## SrAuAs (I4_1md), (110) slab, 12.4 Å thick film
HSE06 results
remark: doubtful: this k-mesh is coarse for a metal
surface electron affinity (EA): 3.30 eV

## HfSeH2 (R-3m), sheet, 1 layer
r2SCAN+D3(BJ) results
surface electron affinity (EA): 4.66 eV